Crystal  Symmetry  Case  Theory  Result
bromine(I) chloride (BrCl)  Cmcm  neutral antisite Cl on the Br sublattice, 32-atom simulation cell, Br-rich chemical potentials  PET-OMat-S+D3(BJ) (machine-learned potential)  defect formation enthalpy ΔH$_f$ 1.09 eV
FeHfSi (100) surface  Pnma  Hf termination above half a layer of Hf and Fe  DFT (r2SCAN)  work function φ 3.41 eV